First-principles data

Task: estimate the DFT (r2SCAN) result for TiTaWRh [F-43m].
Answer: electronic density of states at the Fermi level N(E_F) 0.31 per eV per atom

Task: estimate the DFT (r2SCAN) result for Ba5Pd2Ag [I4/mcm].
Answer: electronic density of states at the Fermi level N(E_F) 0.66 per eV per atom

Q: What does DFT (r2SCAN) give for Ni8GaB2 [C2/m]?
A: The electronic density of states at the Fermi level N(E_F) is 0.59 per eV per atom.

Q: What does DFT (r2SCAN) give for CaNi2Zn2 [I4/mmm]?
A: The electronic density of states at the Fermi level N(E_F) is 0.39 per eV per atom.